Simulation summary

Task: estimate the DFT-r2SCAN result for AuRhZr$_6$ (Pm$\bar{3}$, no. 200).
Answer: E$_{hull}$ 66 meV atom⁻¹, cohesive energy per atom 5.72 eV per atom, density of states at the Fermi level 1.26 per eV per atom, Sommerfeld parameter γ from the bare DOS at E$_F$ 23.84 mJ/(mol K²), theoretical density 8.61 g cm⁻³ and E$_{form}$ (SOC) -0.360 eV per atom

Q: What does DFT-r2SCAN give for In$_4$Sc$_4$La$_5$ (I4/m, no. 87)?
A: The E$_{hull}$ is 40 meV atom⁻¹, the cohesive energy per atom is 3.91 eV per atom, the density of states at the Fermi level is 0.67 per eV per atom, the Sommerfeld parameter γ from the bare DOS at E$_F$ is 20.7 mJ/(mol K²) and the theoretical density is 5.50 g cm⁻³.